Calculated properties

At the revTPSS level, MgNi3C in Pm-3m shows a spin moment per Ni atom of 0.00 μ_B.